First-principles data

With PET-OMAD-S (machine-learned potential), we obtain for monoclinic Cd3Hg2Se2Te3 in Cm a volume of the unit cell of 638.5 Å³, a number of formula units Z of 2 and a volume per atom of 31.92 Å³.
Calculations on tetragonal SrFeCO2 in P4/mmm with RPBE yield a volume of the unit cell (5 atoms) of 62.10 Å³.
Calculations on VAl in P4/mmm with DFT (r2SCAN) yield a volume of the unit cell of 28.36 Å³ and a number of formula units Z of 1.
Calculations on SnGeSi6 in Cm with DFT-PBE yield a volume of the unit cell of 361.1 Å³ and a number of atoms in the cell of 16.
Calculations on BaCaZn2Ge2 in P-3m1 with AM05 yield a volume of the unit cell of 142.2 Å³ and a number of formula units Z of 1.
Calculations on stishovite (SiO2) with DFT-PBE yield a volume of the unit cell of 48.83 Å³ and a number of formula units Z of 2.
With r²SCAN+rVV10, we obtain for orthorhombic C4H16Cl6N2Pt in Immm a volume of the unit cell of 764.1 Å³ and a number of formula units Z of 2.
With DFT-PBE, we obtain for trigonal GaAlP2 in P3m1 a volume of the unit cell (4 atoms) of 83.29 Å³.
Calculations on orthorhombic Cd6S3SeTe2 in Pmm2 with MACE-MPA-0 (machine-learned potential) yield a volume of the unit cell of 361.3 Å³ and a number of formula units Z of 1.
Calculations on cubic ZrO2 with MS2 yield a volume of the unit cell (12 atoms) of 131.6 Å³.
With vdW-DF-cx, we obtain for triclinic Tl2ZnSe4 in P1 a volume of the unit cell (7 atoms) of 179.8 Å³ and a volume per atom of 25.69 Å³.
Calculations on RbLi3S2 in C2/m with SevenNet-0+D3(BJ) (machine-learned potential) yield a volume of the unit cell of 466.8 Å³ and a number of atoms in the cell of 24.
Calculations on rhombohedral Pb5Ru8O26 in R-3m with DFT (r2SCAN) yield a volume of the unit cell (hexagonal axes) of 1577 Å³, a number of formula units Z of 3 and a volume per atom of 13.48 Å³.
Calculations on alpha-ZrNBr with r²SCAN+D3 yield a volume of the unit cell of 129.1 Å³, a number of atoms in the cell of 6 and a volume per atom of 21.51 Å³.
With r²SCAN+SOC, we obtain for trigonal Hf3TaBi2P2 in P3m1 a volume of the unit cell of 165.6 Å³ and a number of formula units Z of 1.
With PET-OMAD-S (machine-learned potential), we obtain for rhombohedral VTiCN in R3m a volume of the unit cell (hexagonal axes) of 108.7 Å³ and a number of formula units Z of 3.
With DFT (LDA), we obtain for monoclinic Sr2CuAgZn in Cm a volume of the unit cell of 232.0 Å³ and a number of formula units Z of 2.
Calculations on Hf7AlN2 in Fm-3m with DFT-PBEsol yield a volume of the unit cell (Z = 4) of 691.4 Å³ and a volume per atom of 17.28 Å³.
With DFT (r2SCAN), we obtain for tetragonal Pt2FeGa in I4/mmm a volume of the unit cell (8 atoms) of 114.0 Å³ and a volume per atom of 14.25 Å³.
With r²SCAN+rVV10, we obtain for monoclinic Ta4As3 in C2/m a volume of the unit cell (Z = 4) of 541.5 Å³ and a volume per atom of 19.34 Å³.
Calculations on tetragonal CsNaHgO2 in I4mm with DFT (r2SCAN) yield a volume of the unit cell of 243.6 Å³, a number of formula units Z of 2 and a volume per atom of 24.36 Å³.
Calculations on tetragonal AgCuZnSnTe4 in I-4 with r²SCAN+rVV10 yield a volume of the unit cell (Z = 2) of 479.2 Å³.
Calculations on PtSe2 in Pa-3 with DFT-PBEsol yield a volume of the unit cell of 232.4 Å³ and a number of atoms in the cell of 12.
With r²SCAN+rVV10, we obtain for rhombohedral AgScTe2 in R3m a volume of the unit cell (hexagonal axes) of 345.0 Å³ and a number of atoms in the cell of 12.
Calculations on tetragonal In4SbAs2P in P-42m with PBE+D3 yield a volume of the unit cell (8 atoms) of 240.1 Å³.
With r²SCAN+rVV10, we obtain for BiSc3Te6 in R3m a volume of the unit cell (hexagonal axes, 30 atoms) of 938.1 Å³.
With DFT (r2SCAN), we obtain for trigonal HfNb4Mo in P-3m1 a volume of the unit cell of 108.4 Å³ and a number of formula units Z of 1.
Calculations on V3Fe2 in P4/mmm with SevenNet-0 (machine-learned potential) yield a volume of the unit cell (Z = 2) of 122.1 Å³ and a volume per atom of 12.21 Å³.
With DFT (r2SCAN), we obtain for HfTa4MoAs6 in P-6m2 a volume of the unit cell of 210.4 Å³, a number of atoms in the cell of 12 and a volume per atom of 17.53 Å³.
Calculations on Ir2In5 in C2/c with hybrid DFT (HSE06) yield a volume of the unit cell (Z = 4) of 575.0 Å³ and a volume per atom of 20.53 Å³.
With PBE+U, we obtain for tetragonal Na2MnTiF8 in I-4 a volume of the unit cell of 312.2 Å³, a number of atoms in the cell of 24 and a volume per atom of 13.01 Å³.
Calculations on tetragonal Nb4CrSi3 in I4/mcm with DFT (r2SCAN) yield a volume of the unit cell of 489.9 Å³, a number of atoms in the cell of 32 and a volume per atom of 15.31 Å³.